First-principles data

1. GaCu2BTe2Se2 [C2]: HSE volume of the conventional unit cell 353.1 Å³, number of formula units Z 2
2. Al3Ga3Sb5As [P3m1]: DFT-LDA volume of the conventional unit cell (Z = 1) 323.6 Å³
3. Ga3InBAs5 [R3m]: MACE-MPA-0 (machine-learned potential) cell volume V (hexagonal axes) 689.5 Å³, number of atoms in the cell 30, volume per atom 22.98 Å³
4. NbTiHf2C4 [P2/m]: r²SCAN unit cell volume 92.72 Å³, number of atoms in the cell 8
5. Zn5MgSe6 [P3m1]: MACE-MPA-0 (machine-learned potential) unit cell volume 291.9 Å³, number of formula units Z 1
6. SnGeO2 [R-3m]: GGA-PBE volume of the conventional unit cell (hexagonal axes) 179.7 Å³, number of formula units Z 3
7. chalcopyrite AlCuS2: GGA-PBEsol unit-cell volume (16 atoms) 288.8 Å³
8. GaAlNb6C2 [Amm2]: PET-OMat-S (machine-learned potential) unit cell volume 303.6 Å³, number of formula units Z 2, volume per atom 15.18 Å³